hybrid DFT (HSE06) predicts that Na₂InSbIBr₅ in P1 has a calculated energy gap of 2.32 eV. HSE06+BSE gives Ba₂ZnO₂Cl₂ in C2/m an EB of the lowest-lying direct exciton of 1.465 eV, an E_opt (first bright exciton) of 4.881 eV and a BSE refractive index at 589 nm of 1.919. r²SCAN with spin–orbit coupling gives Ba3SnO in Imma (remark: The undoped crystal's own electrons and holes change the coefficient by 10 μV/K or more up to 10¹⁹ per cm³ at 300 K, up to 10²⁰ at 600 K and up to 10²⁰ at 900 K, and the second set's often at heavier doping and lower temperature too. Those values hang on the gap, and on giving electrons and holes the same relaxation time. r2SCAN can close a real gap) an undoped c-axis Seebeck coefficient at 600 K of 30 uV/K and an undoped c-axis Seebeck coefficient at 900 K of 30 uV/K. DFT-PBEsol gives Lu6ZnAl5 in Cmmm an atomic volume of 20.8 Å3/atom. DFT (r2SCAN) gives Ti₁₂Zn₃Sb in Pmmm a net spin moment of 0.00 μB per atom. DFT (LDA) gives AgY₃As₂Te₂ in P4̄m2 (remark: doubtful: it includes the strain energy of another functional's geometry) an E_f of -0.84 eV per atom. DFT (r2SCAN) predicts that PtSbSe in P3m1 has a reflectivity (450 nm) of 61 %, a reflectivity (550 nm) of 65 %, a reflectivity (633 nm) of 59 % and a reflectivity (650 nm) of 59 %. r²SCAN+U gives (NH₄)₂NaVF₆ in C2/m a closest N–H contact distance of 1.02 Å, a closest H–F contact distance of 1.71 Å, a closest V–F contact distance of 1.93 Å and a closest Na–F contact distance of 2.25 Å.